We ran RPA on RPBE's orbitals, for r2SCAN's lowest face on TiTaMo (P3m1) and found that its RPA surface energy is 2.64 J/m².